## ScVCo2Sb2 in Pmn21
DFT (r2SCAN) results
frequency of the strongest IR mode: 275 1/cm
IR intensity of the most intense mode: 636 km/mol
sum of IR intensities: 3854 km/mol
highest polar longitudinal optical phonon frequency: 336 1/cm

## ZnBeTe2 in Pmn21
r2SCAN+rVV10 and r2SCAN results
frequency of the strongest IR mode: 415 1/cm
IR intensity of the most intense mode: 298 km/mol
sum of IR intensities: 1059 km/mol
highest polar longitudinal optical phonon frequency: 487 1/cm

## Al2Ca3O6 in I4/mmm, #139
DFT (r2SCAN) results
frequency of the strongest IR mode: 437 1/cm
IR intensity of the most intense mode: 2394 km/mol
sum of IR intensities: 7922 km/mol
highest polar longitudinal optical phonon frequency: 825 1/cm

## InAgTeS in Cc, #9
r2SCAN+rVV10 and r2SCAN results
frequency of the strongest IR mode: 300 1/cm
IR intensity of the most intense mode: 258 km/mol
sum of IR intensities: 906 km/mol
highest polar longitudinal optical phonon frequency: 325 1/cm

## Re2VO9 in Cmc2_1, #36
r2SCAN+U+rVV10 and HSE06 results
frequency of the strongest IR mode: 925 1/cm
IR intensity of the most intense mode: 1466 km/mol
sum of IR intensities: 7476 km/mol
highest polar longitudinal optical phonon frequency: 1084 1/cm

## Sr2PO4I in P2_1/c, #14
DFT (r2SCAN) results
frequency of the strongest IR mode: 1007 1/cm
IR intensity of the most intense mode: 794 km/mol
sum of IR intensities: 3924 km/mol
highest polar longitudinal optical phonon frequency: 1119 1/cm

## NiY2BaO5 in Immm, #71
r2SCAN+U and HSE06 results
frequency of the strongest IR mode: 338 1/cm
IR intensity of the most intense mode: 1450 km/mol
sum of IR intensities: 6697 km/mol
highest polar longitudinal optical phonon frequency: 801 1/cm

## Eu2H3Br in P-3m1, #164
r2SCAN and HSE06 results
frequency of the strongest IR mode: 492 1/cm
IR intensity of the most intense mode: 7295 km/mol
sum of IR intensities: 10859 km/mol
highest polar longitudinal optical phonon frequency: 1101 1/cm